C4H7N3O5S (space group No. 9); r2SCAN+rVV10; energy above hull 96 meV/atom; cohesive energy 4.62 eV/atom; density 1.88 g/cm³